DFT results

r²SCAN gives Sc₄GaCBi (space group Cmcm, no. 63) an atomic volume of 20.6 Å³/atom.
r²SCAN+rVV10 with HSE06 band edges predicts that fluorine substituting for oxygen in PdSeO₃ (space group P2₁/m, no. 11) (site 4f at 0.3 0.54 0.29) has a (+/0) CTL above the VBM of 1.19 eV, a (+/0) CTL below the CBM of 1.65 eV, a (0/−) CTL above the VBM of 1.34 eV and a (0/−) CTL below the CBM of 1.50 eV.
r²SCANh predicts that VMgO₂ (space group C2/m, no. 12) has a calculated smallest valence-to-conduction band separation at the same k-point of 3.13 eV and a mass per unit volume of 4.65 g/cc.
HSE gives In₂ZnZr₃ (space group P4/mmm, no. 123) an atomic volume of 20.7 Å³/atom.
optB86b-vdW gives Ce₂AsCl₂I (space group P4mm, no. 99) (+2% uniaxial strain along [001]) a near-Fermi-level density of states (DOS, window half-width ≈ 0.2 eV) of 2.422 states/eV per atom, a DOS spin polarization near EF of 96.15 % and a largest single-site spin moment (m_max) of 1.013 μB.
r²SCAN+U predicts that Cu₂CeTlF₈ (space group I422, no. 97) has a CBM effective mass of 6.80 m₀.
r²SCAN gives Fe₂Na₂OTe₂ (space group I4/mmm, no. 139) (on the lattice of Na2Fe2OSe2) a net spin moment of 1.14 Bohr magnetons per atom.
r²SCAN predicts that Ga3SiCN3 (space group Pm) (at 600 K) has a lattice thermal conductivity (kL) of 52 W m⁻¹ K⁻¹, a lattice thermal conductivity without isotope scattering of 54 W m⁻¹ K⁻¹, a phonon thermal conductivity for a grain size of 100 nm of 19 W m⁻¹ K⁻¹, a lattice heat diffusivity of 16 mm²/s, a CV of 3.32 MJ/(m³ K) and an anharmonic phonon linewidth as a percentage of phonon frequency (weighted by heat capacity) of 0.70.